Computed values

Q: What does DFT (r2SCAN) give for PrB2C2 [P4/mbm]?
A: The Tc for a Coulomb pseudopotential of 0.10 with 4f moments neglected is 2.1 K and the Tc for a Coulomb pseudopotential of 0.16 with 4f moments neglected is 0.38 K.